With r2SCAN, we obtain for Pd4Cu5Au2 [C2/m, monoclinic] a DOS at EF with SOC of 0.34 per eV per atom.
Calculations on Hf3Zr2As2 [C2/m, monoclinic] with r2SCAN yield a DOS at EF with SOC of 0.73 per eV per atom.